Computed values

[r2SCAN meta-GGA] Sc₂TaAg (No. 123): magnitude of the Ta quadrupole coupling constant = 606 MHz, highest NQR transition frequency for Ta = 130 MHz, silver electric field gradient (V_zz) = -1.54 ×10²¹ V/m², EFG asymmetry parameter η at the Ag site = 0.00
[HSE06 with r2SCAN's spin-orbit shift] MoTeS on Mo0.25W0.75Te2 (remark: unreliable, as it has next to no gap): calculated E_g(Mo₀.₂₅W₀.₇₅Te₂) = 1.22 eV, calculated E_g(MoTeS) = 1.49 eV
[r2SCAN+rVV10] ZrP₂Se₆ (No. 146): shortest P–Se distance = 2.19 Å, shortest Zr–Se distance = 2.69 Å
[HSE06 hybrid DFT] BeO (beryllium oxide) (No. 223), at 15 GPa: calculated E_g (direct) = 7.301 eV; vs lab value: BeO (P63mc) at ambient pressure: band gap 10.4 eV
[r2SCAN meta-GGA] Ta12MoO33 (C2): shortest Mo–O distance = 1.76 Å, shortest Ta–O distance = 1.79 Å
[PET-OMat-S (machine-learned potential)] ordered In₀.₄Al₀.₆P (No. 119), at 3 GPa: volume per atom = 22.1 Å3/atom
[r2SCAN meta-GGA] K₂Tl(CO₃)₂ (No. 12): fraction of daylight transmitted by a 10-nm-thick film = 94 %, spectral width of the indefinite-permittivity range = 1.71 eV, interband ε_2 averaged over 800–2500 nm = 0.22
[PET-MAD-S 1.6 (machine-learned potential)] C11b Cr₂Al (No. 139), -2% uniaxial strain along [100]: elastic strain energy = 3.712 meV per atom, uniaxial tensile stress (negative in compression) = -4.763 GPa